Crystal & Symmetry & Theory & Unit cell volume (Z = 1) [Å³] \\
\hline
trigonal intermetallic Ti$_{3}$NbMn$_{8}$ & P3m1, No. 156 & r²SCAN & 172.2 \\